DFT results

AM05 gives ordered Zr$_{0.5}$Ti$_{0.5}$Si$_{0.5}$Ge$_{0.5}$ in P2$_1$, no. 4 (2/2 SL) a calculated band gap of 0.00 eV. DD-r²SCANH with spin-orbit coupling gives Tl6SBr4 in P4/mnc a calculated band gap of 2.33 eV.